We ran r²SCAN on orthorhombic La1 Pd1 (Cmcm, No. 63) and found that its unscreened plasma energy of free electrons is 4.83 eV, its least unscreened plasma energy over polarisations is 4.17 eV, its lowest plasmon is 10.71 eV, its plasmonic quality −ε1/ε2 at 633 nm is 0.03, its sunlight absorbed by an opaque piece is 46 % and its daylight through a 10 nm film is 31 %.
When monoclinic Au2 La2 Zn1 (C2/m, No. 12) is calculated with r²SCAN, the unscreened plasma energy of free electrons is 2.78 eV, the least unscreened plasma energy over polarisations is 2.54 eV, the lowest plasmon is 11.77 eV, the plasmonic quality −ε1/ε2 at 633 nm is 0.72, the sunlight absorbed by an opaque piece is 35 % and the daylight through a 10 nm film is 36 %.
When Sc5Pd6Ga (Immm) is calculated with r²SCAN, the unscreened plasma energy of free electrons is 4.57 eV, the least unscreened plasma energy over polarisations is 3.97 eV, the lowest plasmon is 11.56 eV, the plasmonic quality −ε1/ε2 at 633 nm is 0.62, the sunlight absorbed by an opaque piece is 38 % and the daylight through a 10 nm film is 52 %.
We ran r²SCAN on tetragonal Cu4 Ga1 Pd5 (P4/mmm, No. 123) and found that its unscreened plasma energy of free electrons is 5.14 eV, its least unscreened plasma energy over polarisations is 4.90 eV, its plasmonic quality −ε1/ε2 at 633 nm is 0.58, its sunlight absorbed by an opaque piece is 35 %, its daylight through a 10 nm film is 28 % and its width of hyperbolic range is 0.00 eV.
When tetragonal Au3 Ca1 Sc2 (P4/mmm, No. 123) is calculated with r²SCAN, the unscreened plasma energy of free electrons is 5.01 eV, the least unscreened plasma energy over polarisations is 3.26 eV, the lowest plasmon is 11.71 eV, the plasmonic quality −ε1/ε2 at 633 nm is 0.70, the sunlight absorbed by an opaque piece is 39 % and the daylight through a 10 nm film is 54 %.
When tetragonal P1 Pb1 Pd5 (P4/mmm, No. 123) is calculated with r²SCAN, the unscreened plasma energy of free electrons is 4.40 eV, the least unscreened plasma energy over polarisations is 4.30 eV, the plasmonic quality −ε1/ε2 at 633 nm is 0.20, the sunlight absorbed by an opaque piece is 40 %, the daylight through a 10 nm film is 21 % and the width of hyperbolic range is 0.00 eV.
When cubic Al1 Cu1 Ni1 Rh1 (F4̄3m, No. 216) is calculated with r²SCAN, the unscreened plasma energy of free electrons is 4.96 eV, the lowest plasmon is 16.57 eV, the plasmonic quality −ε1/ε2 at 633 nm is 0.20, the sunlight absorbed by an opaque piece is 40 %, the daylight through a 10 nm film is 25 % and the mean interband ε2 from 800 to 2500 nm is 30.
When orthorhombic As1 Ni1 Sc2 (Amm2, No. 38) is calculated with r²SCAN, the unscreened plasma energy of free electrons is 3.00 eV, the least unscreened plasma energy over polarisations is 2.06 eV, the lowest plasmon is 16.19 eV, the sunlight absorbed by an opaque piece is 51 %, the daylight through a 10 nm film is 24 % and the width of hyperbolic range is 0.11 eV.
When Y4C2Se (R-3m) is calculated with r2SCAN+rVV10, the unscreened plasma energy of free electrons is 2.37 eV, the least unscreened plasma energy over polarisations is 0.82 eV, the lowest plasmon is 12.94 eV, the sunlight absorbed by an opaque piece is 66 %, the daylight through a 10 nm film is 47 % and the width of hyperbolic range is 0.11 eV.
When monoclinic P2 Sc6 Se3 Sn1 (C2/m, No. 12) is calculated with r²SCAN, the unscreened plasma energy of free electrons is 3.36 eV, the least unscreened plasma energy over polarisations is 2.67 eV, the lowest plasmon is 17.53 eV, the sunlight absorbed by an opaque piece is 59 %, the daylight through a 10 nm film is 43 % and the width of hyperbolic range is 0.00 eV.
We ran r²SCAN on tetragonal B1 C1 Ni1 Y1 (P4/nmm, No. 129) and found that its unscreened plasma energy of free electrons is 3.36 eV, its least unscreened plasma energy over polarisations is 3.17 eV, its sunlight absorbed by an opaque piece is 51 %, its daylight through a 10 nm film is 27 % and its width of hyperbolic range is 0.00 eV.
We ran r²SCAN on tetragonal Fe2 Hf3 In1 (P4/mmm, No. 123) and found that its unscreened plasma energy of free electrons is 3.82 eV, its least unscreened plasma energy over polarisations is 3.23 eV, its lowest plasmon is 14.86 eV, its sunlight absorbed by an opaque piece is 47 %, its daylight through a 10 nm film is 20 % and its width of hyperbolic range is 0.00 eV.
We ran r²SCAN on orthorhombic As1 S3 Sc4 (Cmmm, No. 65) and found that its unscreened plasma energy of free electrons is 5.18 eV, its lowest plasmon is 19.17 eV, its plasmonic quality −ε1/ε2 at 633 nm is 0.23, its sunlight absorbed by an opaque piece is 43 %, its daylight through a 10 nm film is 74 % and its width of hyperbolic range is 0.00 eV.
We ran r²SCAN on rhombohedral Ir3 Si1 Zr2 (R3̄m, No. 166) and found that its unscreened plasma energy of free electrons is 4.50 eV, its least unscreened plasma energy over polarisations is 3.83 eV, its lowest plasmon is 20.40 eV, its sunlight absorbed by an opaque piece is 41 %, its daylight through a 10 nm film is 21 % and its width of hyperbolic range is 0.00 eV.
When tetragonal Mo1 Pt2 Ta1 (P4/mmm, No. 123) is calculated with r²SCAN, the unscreened plasma energy of free electrons is 5.42 eV, the least unscreened plasma energy over polarisations is 5.02 eV, the lowest plasmon is 13.85 eV, the sunlight absorbed by an opaque piece is 37 %, the daylight through a 10 nm film is 12 % and the width of hyperbolic range is 0.00 eV.
We ran r²SCAN on tetragonal Au5 Bi1 Ge1 (P4/mmm, No. 123) and found that its unscreened plasma energy of free electrons is 5.49 eV, its least unscreened plasma energy over polarisations is 4.86 eV, its lowest plasmon is 10.83 eV, its plasmonic quality −ε1/ε2 at 633 nm is 0.42, its sunlight absorbed by an opaque piece is 31 % and its daylight through a 10 nm film is 18 %.
We ran r²SCAN on tetragonal Au2 Sn2 Sr1 (P4/nmm, No. 129) and found that its unscreened plasma energy of free electrons is 5.24 eV, its least unscreened plasma energy over polarisations is 4.44 eV, its lowest plasmon is 11.90 eV, its plasmonic quality −ε1/ε2 at 633 nm is 0.40, its sunlight absorbed by an opaque piece is 37 % and its daylight through a 10 nm film is 35 %.
We ran r²SCAN on Cu2Au2Sb (P4/mbm) and found that its unscreened plasma energy of free electrons is 6.08 eV, its least unscreened plasma energy over polarisations is 5.41 eV, its lowest plasmon is 13.02 eV, its plasmonic quality −ε1/ε2 at 633 nm is 0.71, its sunlight absorbed by an opaque piece is 29 % and its daylight through a 10 nm film is 21 %.
We ran r²SCAN on monoclinic As2 Sc6 Si1 Te3 (C2/m, No. 12) and found that its unscreened plasma energy of free electrons is 3.45 eV, its least unscreened plasma energy over polarisations is 2.60 eV, its lowest plasmon is 16.75 eV, its sunlight absorbed by an opaque piece is 61 %, its daylight through a 10 nm film is 39 % and its width of hyperbolic range is 0.16 eV.
We ran r²SCAN on Ba3Ni4Ge4 (Immm) and found that its unscreened plasma energy of free electrons is 2.75 eV, its least unscreened plasma energy over polarisations is 2.08 eV, its lowest plasmon is 11.58 eV, its plasmonic quality −ε1/ε2 at 633 nm is 0.19, its sunlight absorbed by an opaque piece is 46 % and its daylight through a 10 nm film is 39 %.
When hexagonal Ba1 Ga1 Si1 (P6̄m2, No. 187) is calculated with r²SCAN, the unscreened plasma energy of free electrons is 3.48 eV, the least unscreened plasma energy over polarisations is 2.25 eV, the lowest plasmon is 11.34 eV, the interband onset is 0.69 eV, the sunlight absorbed by an opaque piece is 59 % and the daylight through a 10 nm film is 30 %.
We ran r²SCAN on orthorhombic Hf2 Mg1 Pt3 (Imma, No. 74) and found that its unscreened plasma energy of free electrons is 4.68 eV, its least unscreened plasma energy over polarisations is 3.98 eV, its lowest plasmon is 13.27 eV, its plasmonic quality −ε1/ε2 at 633 nm is 0.53, its sunlight absorbed by an opaque piece is 39 % and its daylight through a 10 nm film is 44 %.
When orthorhombic Ba2 Pd5 Sn4 (Fmmm, No. 69) is calculated with r²SCAN, the unscreened plasma energy of free electrons is 3.62 eV, the least unscreened plasma energy over polarisations is 3.11 eV, the lowest plasmon is 10.95 eV, the plasmonic quality −ε1/ε2 at 633 nm is 0.13, the sunlight absorbed by an opaque piece is 45 % and the daylight through a 10 nm film is 41 %.
We ran r²SCAN on Sr2TaPt7P3 (I-4m2) and found that its unscreened plasma energy of free electrons is 2.69 eV, its least unscreened plasma energy over polarisations is 1.94 eV, its lowest plasmon is 14.71 eV, its sunlight absorbed by an opaque piece is 49 %, its daylight through a 10 nm film is 27 % and its width of hyperbolic range is 0.00 eV.